First-principles data

spin-polarised G₀W₀@r2SCAN (with r2SCAN+U's spin-orbit coupling added) predicts that SrNi4O8 (R-3m) (start: r²SCAN) has a CBM spin splitting (G0W0+SOC, r²SCAN starting point) of 0.00 eV and a spin-orbit-corrected offset of the lowest empty d level above EC in single-shot GW starting from r2SCAN of 0.00 eV.

spin-polarised G₀W₀@r2SCAN (with r2SCAN+U's spin-orbit coupling added) predicts that alpha-Sr2VO4 (start: r²SCAN) has a CBM spin splitting (G0W0+SOC, r²SCAN starting point) of 0.00 eV and a spin-orbit-corrected offset of the lowest empty d level above EC in single-shot GW starting from r2SCAN of 0.00 eV.

spin-polarised G₀W₀@r2SCAN (with PBEsol+U's spin-orbit coupling added) predicts that MgCrVO4 (Imma) (start: r²SCAN) has a CBM spin splitting (G0W0+SOC, r²SCAN starting point) of 1.00 eV and a spin-orbit-corrected offset of the lowest empty d level above EC in single-shot GW starting from r2SCAN of 0.00 eV.